Computed values

Calculations on LuAcS3 (space group Cmcm) with PBEsol, harmonic yield an ω_upper/ω_lower for the first phonon band gap (PBEsol, 1 if none) of 1.05, a PBEsol zero-point energy of 31.8 meV atom⁻¹, a phonon entropy at 298 K calculated with the PBEsol functional of 171.5 J/(mol K) and a harmonic lattice specific heat at 298 K computed with the PBEsol functional of 116.5 J/(mol K).